Simulation summary

[r2SCAN meta-GGA] CuSn2 (Pnma), (001) surface, 17.6 Å film: γ_surf = 0.4 J m-2
[DSH] AgCd2AlSe4 (I-4), under 2 GPa: calculated minimum direct band gap = 2.283 eV
[r2SCAN meta-GGA] Ni4RuPt3 (C2/m): product of resistivity and electron mean free path along the least favourable axis = 8.73 ×10⁻¹⁶ Ω m², transport spin polarization Pt = 45 %
[HSE06 hybrid DFT] KTaSBr4 (C2): calculated minimum direct energy gap = 3.02 eV, calculated energy gap including spin-orbit interaction = 2.80 eV, calculated minimum direct band gap with spin-orbit coupling = 2.98 eV
[r2SCAN meta-GGA] Ca2Pd7In12 (P-6): number of 4d electrons per palladium atom in filled states = 9.4, occupied Pd 4d band center relative to the Fermi level = -3.29 eV, number of 5s electrons per indium atom in filled states = 1.1, occupied In 5s band center relative to the Fermi level = -5.81 eV, number of 5p electrons per indium atom in filled states = 2.1, occupied In 5p band center relative to the Fermi level = -3.28 eV
[PBEsol with spin–orbit coupling] Ba2CuAu (Pmc21): phonon energy at which the cumulative resistivity at 77 K reaches 50% of its total = 7.3 meV
[SevenNet-l3i5 (machine-learned potential)] Au4Sn3GeAs4 (P1): ΔHf = -0.1 eV per atom
[r2SCAN meta-GGA] Heusler Ni2TaAl: phonon energy at which the cumulative resistivity at 77 K reaches 50% of its total = 7.2 meV